Simulation summary

Crystal & Symmetry & Functional & Result \\
\hline
Al₂Cd₄Y₃ & C2/m, no. 12 & HISS & cell volume V 423.0 Å³; number of formula units Z 2 \\
TaPO₅ & P4/nmm, no. 129 & DFT-PBE & cell volume V (Z = 2) 172.1 Å³; volume per atom 12.29 Å³ \\
HfRaSeS₂ & I4/mcm, no. 140 & r²SCAN+rVV10 & unit-cell volume 519.2 Å³; number of formula units Z 4 \\
YCoOsGe2 & I-4m2 & DFT-PBEsol & cell volume 165.1 Å³; number of atoms in the cell 10 \\